| Crystal | Space group | Method | Total spin moment [μB per formula unit] |
|---|---|---|---|
| MgPtGe | #216 | DFT (PBEsol) | 0.00 |